Simulation summary

Formula & Symmetry & Functional & Result \\
\hline
Y4Pt3Sn & Pmm2 & r2SCAN meta-GGA & unscreened intraband plasma energy 3.58 eV; lowest bare plasma energy over all polarisations 1.84 eV; lowest bulk plasmon energy 12.93 eV; LSPR quality factor −ε′/ε″ (λ = 633 nm) 0.11; solar absorptivity of the opaque material 45 %; luminous transmittance T$_{lum}$ for a 10 nm thin film 32 % \\
Pd9InGa2 & P4/mmm & r2SCAN meta-GGA & unscreened intraband plasma energy 4.68 eV; lowest bare plasma energy over all polarisations 4.39 eV; LSPR quality factor −ε′/ε″ (λ = 633 nm) 0.18; solar absorptivity of the opaque material 37 %; luminous transmittance T$_{lum}$ for a 10 nm thin film 16 %; width of the hyperbolic frequency range 0.00 eV \\
Br3 Ge1 La6 Si2 & C2/m & r²SCAN+rVV10 & unscreened intraband plasma energy 3.40 eV; lowest bare plasma energy over all polarisations 2.85 eV; lowest bulk plasmon energy 1.11 eV; spectral width of the transmission window above the plasmon 0.00 eV; solar absorptivity of the opaque material 62 %; luminous transmittance T$_{lum}$ for a 10 nm thin film 50 % \\
B1 Bi2 Pd8 & C2/m & r2SCAN meta-GGA & unscreened intraband plasma energy 4.18 eV; lowest bare plasma energy over all polarisations 3.28 eV; LSPR quality factor −ε′/ε″ (λ = 633 nm) 0.29; solar absorptivity of the opaque material 38 %; luminous transmittance T$_{lum}$ for a 10 nm thin film 29 %; width of the hyperbolic frequency range 0.00 eV \\
S1 Sc2 & P6$_3$/mmc & r2SCAN meta-GGA & unscreened intraband plasma energy 2.31 eV; lowest bulk plasmon energy 16.61 eV; solar absorptivity of the opaque material 60 %; luminous transmittance T$_{lum}$ for a 10 nm thin film 43 %; width of the hyperbolic frequency range 0.00 eV; mean imaginary part of the interband dielectric function from 800 to 2500 nm 15 \\
Y2RhGe2 & P4/mbm & r2SCAN meta-GGA & unscreened intraband plasma energy 3.10 eV; lowest bulk plasmon energy 15.95 eV; solar absorptivity of the opaque material 53 %; luminous transmittance T$_{lum}$ for a 10 nm thin film 25 %; width of the hyperbolic frequency range 0.00 eV; mean imaginary part of the interband dielectric function from 800 to 2500 nm 18 \\
Ag5 Mg1 Sc4 & P4/mmm & r2SCAN meta-GGA & unscreened intraband plasma energy 4.73 eV; lowest bare plasma energy over all polarisations 4.51 eV; lowest bulk plasmon energy 11.02 eV; LSPR quality factor −ε′/ε″ (λ = 633 nm) 0.30; solar absorptivity of the opaque material 39 %; luminous transmittance T$_{lum}$ for a 10 nm thin film 42 % \\
Cu1 Mg4 Pt5 & P4/mmm & r2SCAN meta-GGA & unscreened intraband plasma energy 6.71 eV; lowest bare plasma energy over all polarisations 6.54 eV; lowest bulk plasmon energy 15.52 eV; LSPR quality factor −ε′/ε″ (λ = 633 nm) 0.39; solar absorptivity of the opaque material 33 %; luminous transmittance T$_{lum}$ for a 10 nm thin film 25 % \\